{"formula": "KCaBO3", "sg": "C2/m, no. 12", "xc": "r2SCAN meta-GGA", "formation energy relative to the convex hull [meV per atom]": 155, "E_coh per atom [eV per atom]": 5.56, "volumetric mass density [g/cm³]": 2.62}
{"formula": "BaCu2Se2(001) deposited on tetragonal PbTiO3(100)", "xc": "r2SCAN+rVV10 with HSE06 band edges", "valence band step from PbTiO3 to BaCu2Se2 [eV]": 2.33, "conduction band step from PbTiO3 to BaCu2Se2 [eV]": 1.16}
{"formula": "NiAs-type BaO", "xc": "PET-OMAD-S (machine-learned potential)", "B0 [GPa]": 71, "experimental value": "BaO (Fm-3m): bulk modulus = 74.06 GPa (298 K, isothermal)"}
{"formula": "LaPd2Al intermetallic", "sg": "P63/mmc, no. 194", "xc": "r2SCAN meta-GGA", "shortest Pd–Al distance [Å]": 2.62, "shortest La–Pd distance [Å]": 3.10}
{"formula": "Mo4Ir5Ge (molybdenum iridium germanide)", "sg": "P1, no. 1", "xc": "r2SCAN meta-GGA", "net magnetic moment μ [μB per atom]": 0.00}
{"formula": "Ca2ZrTiO6", "sg": "P21/c", "case": "at 300 K", "xc": "r2SCAN meta-GGA", "a-axis κph within one 100 nm crystallite [W/(m·K)]": 3.6, "lattice thermal conductivity along the b axis within a single 100 nm grain [W/(m·K)]": 3.5, "lattice thermal conductivity along the c axis within a single 100 nm grain [W/(m·K)]": 3.4}
{"formula": "ordered AgGe0.5Si0.5Se2", "sg": "Fmm2, no. 42", "xc": "r2SCAN meta-GGA", "lowest optical phonon frequency at Γ (imaginary shown as negative) [cm-1]": 33.76}
{"formula": "SnSeS4", "sg": "P2/m, no. 10", "case": "under an applied pressure of 2 GPa", "xc": "PBE0", "calculated VBM–CBM gap [eV]": 2.20}
{"formula": "Li2PO2N", "sg": "Cmc21, no. 36", "xc": "r2SCAN shifted to the HSE06 gap", "n(0)": 1.68, "optical permittivity ε_opt": 2.84, "optical constant n at 589 nm": 1.70, "birefringence Δn at long wavelengths": 0.060, "double refraction for 589 nm light": 0.064, "Abbe no.": 71}
{"formula": "AgMg2GaTe4", "sg": "I-42m", "xc": "HSE06+D3", "calculated min. direct gap [eV]": 2.33, "bandgap calculated with spin–orbit coupling (SOC) [eV]": 2.09, "volumetric mass density [g/cm³]": 4.99, "decomposition energy ΔEd (compound minus competing phases) [meV per atom]": 46}
{"formula": "Hf2Ag3Au", "sg": "P4mm", "xc": "r2SCAN meta-GGA", "number of electrons in occupied 5d states per Hf atom": 3.2, "mean energy of the filled hafnium 5d states measured from the Fermi level [eV]": -2.86, "number of electrons in occupied 4d states per Ag atom": 9.7, "mean energy of the filled silver 4d states measured from the Fermi level [eV]": -5.89, "number of electrons in occupied 5d states per Au atom": 9.5, "mean energy of the filled gold 5d states measured from the Fermi level [eV]": -5.74}
{"formula": "beta-Si3N4", "sg": "P63/m, no. 176", "case": "(C_N–V_N) defect complex", "xc": "HSE06 hybrid DFT", "net spin magnetic moment ms at defect charge +2 [μ_B]": 0, "net spin magnetic moment ms at defect charge 0 [μ_B]": 0, "net spin magnetic moment ms at defect charge -1 [μ_B]": 1, "net spin magnetic moment ms at defect charge -2 [μ_B]": 0, "net spin magnetic moment ms at defect charge -3 [μ_B]": 1}